Computed values

LiInZrSe₃ (No. 63)
functional: r2SCAN meta-GGA
calculated band gap: 0.8 eV